Simulation summary

Q: What does SevenNet-0 (machine-learned potential) give for Ca2SbPSe6 (Fm-3m)?
A: The conventional cell volume (Z = 4) is 1082 Å³ and the volume per atom is 27.04 Å³.

Q: What does DFT (r2SCAN) give for GaB<sub>3</sub>Sb<sub>4</sub> (Pmm2, orthorhombic)?
A: The cell volume is 163.6 Å³ and the number of formula units Z is 1.

Q: What does DFT (r2SCAN) give for BaLuCu<sub>2</sub>Ge<sub>2</sub> (P-3m1, trigonal)?
A: The volume of the conventional unit cell (6 atoms) is 129.1 Å³ and the volume per atom is 21.51 Å³.

Task: estimate the r2SCAN+rVV10 result for PrTbH2Cl4 (P-6m2).
Answer: unit cell volume 165.9 Å³ and number of atoms in the cell 8

Q: What does DFT (PBEsol) give for CaCePd2As2 (P-3m1, No. 164)?
A: The conventional cell volume (Z = 1) is 121.7 Å³.

Q: What does hybrid DFT (HSE06) give for K<sub>2</sub>Li<sub>2</sub>TiTe<sub>4</sub> (C222, orthorhombic)?
A: The volume of the unit cell is 603.7 Å³ and the number of atoms in the cell is 18.

Q: What does DFT (r2SCAN) give for Au<sub>3</sub>In<sub>3</sub>Sn (R-3, rhombohedral)?
A: The unit-cell volume (hexagonal axes, 42 atoms) is 1016 Å³ and the volume per atom is 24.19 Å³.

Task: estimate the vdW-DF3-opt2 result for K3SmAs2S8 (C2/c, No. 15).
Answer: volume of the conventional unit cell (Z = 4) 1498 Å³

Q: What does DFT (r2SCAN) give for γ-TiAl (P4/mmm)?
A: The unit cell volume is 32.18 Å³, the number of atoms in the cell is 2 and the volume per atom is 16.09 Å³.

Task: estimate the DFT (r2SCAN) result for FeNiSiP<sub>5</sub> (C2/m, monoclinic).
Answer: unit cell volume (32 atoms) 471.4 Å³ and volume per atom 14.73 Å³

Q: What does MACE-MPA-0 (machine-learned potential) give for Mn<sub>2</sub>Fe<sub>3</sub>Ni<sub>7</sub> (Fmmm, orthorhombic)?
A: The conventional cell volume (48 atoms) is 547.6 Å³.

Task: estimate the DFT (r2SCAN) result for Y<sub>2</sub>InAl (Amm2, orthorhombic).
Answer: cell volume V 215.4 Å³ and number of formula units Z 2

Q: What does TPSS give for ordered Mg<sub>0.5</sub>Zn<sub>0.5</sub>Sc (Fm-3m, cubic)?
A: The unit cell volume is 322.5 Å³ and the number of atoms in the cell is 16.

Task: estimate the DFT (r2SCAN) result for yttrium platinum antimonide (YPtSb) (F-43m, cubic).
Answer: volume of the unit cell (Z = 4) 285.5 Å³ and volume per atom 23.80 Å³

Task: estimate the rVV10 result for Al<sub>2</sub>P<sub>2</sub>Se<sub>5</sub>S (Cm, monoclinic).
Answer: conventional cell volume 516.1 Å³, number of formula units Z 2 and volume per atom 25.80 Å³

Task: estimate the DFT (r2SCAN) result for Ag<sub>2</sub>AuGe<sub>2</sub>Si<sub>3</sub>P<sub>6</sub> (I-42m, tetragonal).
Answer: unit-cell volume 1060 Å³ and number of atoms in the cell 56

Q: What does DFT (r2SCAN) give for NbMo<sub>2</sub> (Cmcm, orthorhombic)?
A: The unit cell volume is 196.2 Å³ and the number of formula units Z is 4.

Q: What does DFT (r2SCAN) give for HfZrAu (P4/mmm, tetragonal)?
A: The conventional cell volume is 124.3 Å³ and the number of formula units Z is 2.

Q: What does DFT (r2SCAN) give for Sr3Sc2Si3O12 (Ia-3d)?
A: The unit cell volume is 1976 Å³, the number of formula units Z is 8 and the volume per atom is 12.35 Å³.

Q: What does DFT (LDA) give for bismuth tellurobromide (BiTeBr) (P6<sub>3</sub>mc, hexagonal)?
A: The volume of the unit cell is 195.2 Å³ and the number of atoms in the cell is 6.

Task: estimate the r2SCAN+rVV10 result for Cs<sub>2</sub>DyCl<sub>5</sub> (Pnma, orthorhombic).
Answer: cell volume (Z = 4) 1048 Å³

Task: estimate the DFT (r2SCAN) result for In<sub>3</sub>Sb<sub>2</sub> (P-3m1, trigonal).
Answer: unit cell volume 155.5 Å³, number of atoms in the cell 5 and volume per atom 31.10 Å³

Task: estimate the DFT (PBEsol) result for Sc<sub>2</sub>NaAgTe<sub>4</sub> (Ima2, orthorhombic).
Answer: unit cell volume (Z = 4) 850.3 Å³

Q: What does DFT (r2SCAN) give for VCr<sub>2</sub>Ga<sub>2</sub> (C2/m, monoclinic)?
A: The conventional cell volume is 145.3 Å³ and the number of formula units Z is 2.